Calculated properties

TaW2MoP4 (No. 38)
functional: HSE12s
calculated energy gap: 0.0 eV